Calculated properties

crystal & symmetry & theory & remark & net magnetic moment [μB/formula unit] \\
\hline
Co5Si & P-62m & MVS & another spin order may be lower & 8.18 \\